Computed values

- Cs₂Te₃ (Cmc2₁, No. 36): DFT-HSE06 net moment per formula unit 0.00 μB